When BaMgGa₂Sn₂ (P3̄m1, no. 164) is calculated with r2SCAN, the electrons per atom (filled shells, Ba 5p) is 6.0, the band centre from the Fermi level (filled shells, Ba 5p) is -14.22 eV, the electrons per atom (filled shells, Ga 4s) is 1.4, the band centre from the Fermi level (filled shells, Ga 4s) is -6.04 eV, the electrons per atom (filled shells, Ga 4p) is 2.3 and the band centre from the Fermi level (filled shells, Ga 4p) is -3.66 eV.